DFT results

Within DFT (r2SCAN), CuHfInPt (space group #216) is found to have a unit-cell volume of 271.5 Å³, a number of atoms in the cell of 16 and a volume per atom of 16.97 Å³.
Ti2ZnZr3 (space group #123) was studied in DFT (r2SCAN), where its cell volume V equals 118.9 Å³ and its number of formula units Z equals 1.
Within DFT-PBE, AuLa2LiO6 (space group #14) is found to have a cell volume (Z = 2) of 259.2 Å³.
BaCu3O4 (space group #223) was studied in DFT-PBEsol, where its volume of the conventional unit cell equals 196.7 Å³ and its number of atoms in the cell equals 16.
Within r2SCAN+rVV10, Ag3Br7Ru (space group #8) is found to have a conventional cell volume of 578.2 Å³ and a number of formula units Z of 2.
In8S2Se5Te (space group #6) was studied in r2SCAN+D4, where its unit cell volume equals 478.8 Å³, its number of atoms in the cell equals 16 and its volume per atom equals 29.92 Å³.
Within r2SCAN+rVV10, AsRbSn (space group #186) is found to have a volume of the unit cell of 199.6 Å³ and a number of atoms in the cell of 6.
Co2CsO4 (space group #82) was studied in r2SCAN+U, where its cell volume equals 269.8 Å³ and its number of formula units Z equals 2.